Computed values

MgIr2Al2 (P4/mbm) by DFT (r2SCAN) → cell volume V 149.0 Å³, number of formula units Z 2
UCuSb2 (P4/nmm) by PET-OMat-S (machine-learned potential) → cell volume V (8 atoms) 181.3 Å³, volume per atom 22.66 Å³